DFT results

Compound; Symmetry; Functional; Remark; Total magnetization [μB per formula unit]
Hf2IrHg; P4/nmm; DFT-r2SCAN; the magnetic order is undecided; 0.00
K4OsO5; C2; DFT-r2SCAN; -; 0.00
HfZnGaAl; Pmmm; DFT-r2SCAN; -; 0.00
K3Sc10S15; C2/m; DFT-r2SCAN; -; 0.00
CaYPd2; R3; DFT-r2SCAN; -; 0.00
K6MnO4; P6_3mc; DFT-r2SCAN; -; 0.00
LiFeS2O8; C2/m; PBEsol0; another spin order may be lower; 5.00
NaDyS2; R-3m; r2SCAN+SOC; other calculations of this phase find no net moment; 4.96
La2FeGa6; Fm-3m; DFT-r2SCAN; -; 2.56
Mn5F12; R-3; r2SCAN+U; the magnetic order is undecided; 3.00
SrB4O7; Pmn2_1; DFT-r2SCAN; -; 0.00
Y3Ni6Zn5; Immm; DFT-r2SCAN; -; 0.00
YbNiBC; P4/nmm; DFT-r2SCAN; -; 0.00
GaGe; F-43m; DFT-r2SCAN; -; 0.00
ScPt2Si; Pnma; DFT-r2SCAN; -; 0.00
Th2(CN2)N2; P-3m1; r2SCAN+rVV10; -; 0.00
Cs2BiPaO6; Fm-3m; DFT-r2SCAN; -; 0.00
SrCu2Ga; R-3m; r2SCAN+rVV10; -; 0.00
CuSnP; Pnma; r2SCAN+rVV10; -; 0.00
LaErPt4; F-43m; DFT-PBEsol; 4f moments left out; 0.00
Fe3Pd4Au; Pmma; DFT-r2SCAN; -; 11.02
Zn2V2O7; P2_1/c; DFT-r2SCAN; -; 0.00
VOCl; Pmmn; rev-vdW-DF2; in its own antiferromagnetic order; 0.00
Er2SiO5; P21/c; DFT-r2SCAN; 4f moments left out; 0.00